* Nb$_{4}$VN$_{5}$ (Amm2): DFT (PBEsol) cell volume 204.4 Å³, number of atoms in the cell 20
* LiHfRhPb (F-43m): PET-MAD-S 1.6 (machine-learned potential) cell volume (16 atoms) 275.3 Å³
* Na2CoCl6 (P21/c): r2SCAN+U volume of the conventional unit cell 400.9 Å³, number of formula units Z 2
* LaV$_{2}$Si$_{2}$C (P4/mmm): r2SCAN meta-GGA unit-cell volume 92.69 Å³, number of atoms in the cell 6